Computed values

Formula, Space group, Case, Method, Result
strontium nickel silicide SrNi2Si, "Pmmn, orthorhombic", -, HSE06, min. optical phonon freq. at Γ (imag. as negative) 70.60 cm⁻¹
InGa3NAs3, "Pm, monoclinic", -, PBEsol, min. optical phonon freq. at Γ (imag. as negative) 52.35 cm⁻¹
ZrGaAl2, I4/mmm, at 20 GPa, HSE06, min. optical phonon freq. at Γ (imag. as negative) 104.2 cm⁻¹
Fe2Pd3Au, P4/mmm, -, SevenNet-l3i5 (machine-learned potential), min. optical phonon freq. at Γ (imag. as negative) 29.27 cm⁻¹
ordered AlP0.5As0.5, "P3m1, trigonal", at 0.5 GPa, r2SCAN, "min. optical phonon freq. at Γ (imag. as negative) 93.67 cm⁻¹; average lattice thermal conductivity at 300 K 61.27 W/mK; phonon thermal conductivity perpendicular to the c-axis at 300 K 68.17 W/mK; lattice thermal conductivity parallel to c (300 K) 47.47 W/mK; isotopically pure lattice thermal conductivity κ_pure at 300 K, averaged over x, y and z 61.27 W/mK"
Sr-Ca-In-Bi compound Sr2CaIn3Bi6, "C2/m, monoclinic", +3% shear strain between [001] and [010], PET-OMat-S (machine-learned potential), min. optical phonon freq. at Γ (imag. as negative) 18.06 cm⁻¹
B2Al5As4Sb3, "R3m, rhombohedral", -, MACE-MPA-0 (machine-learned potential), min. optical phonon freq. at Γ (imag. as negative) 30.45 cm⁻¹
K2MgGeSe4, I-42m, -, PBEsol, min. optical phonon freq. at Γ (imag. as negative) 77.83 cm⁻¹; ⟨ε∞⟩ 5.481; zero-frequency electronic refractive index (directional average) 2.341; birefringence Δn (ne − no) 0.189
tantalum vanadium carbide Ta4VC4, "I4/m, tetragonal", -, MACE-MPA-0 (machine-learned potential), min. optical phonon freq. at Γ (imag. as negative) 81.42 cm⁻¹
Zn-In compound Zn2In, "Cmcm, orthorhombic", -, HSE12, min. optical phonon freq. at Γ (imag. as negative) 32.47 cm⁻¹
scandium oxide Sc6O, "P-31m, trigonal", -, AM05, min. optical phonon freq. at Γ (imag. as negative) 152.7 cm⁻¹
Ta-Cr compound Ta3Cr2, "I4/mmm, tetragonal", on the lattice of Ta3Mo2, PET-OMat-S (machine-learned potential), min. optical phonon freq. at Γ (imag. as negative) 47.80 cm⁻¹
Cs4Br3I, Cmmm, -, PBEsol, min. optical phonon freq. at Γ (imag. as negative) 22.70 cm⁻¹; ⟨ε∞⟩ 2.716; zero-frequency electronic refractive index (directional average) 1.648
ruthenium tetraphosphide, "P21/c, monoclinic", on the lattice of CdP4, LDA, min. optical phonon freq. at Γ (imag. as negative) -125.6 cm⁻¹
double perovskite Ba2ScTaO6, -, -, r2SCAN, min. optical phonon freq. at Γ (imag. as negative) 113.1 cm⁻¹; ⟨ε∞⟩ 4.552; zero-frequency electronic refractive index (directional average) 2.134; birefringence Δn (ne − no) 0.000
quaternary Heusler MnCoNiSn, -, -, r2SCAN, min. optical phonon freq. at Γ (imag. as negative) 194.7 cm⁻¹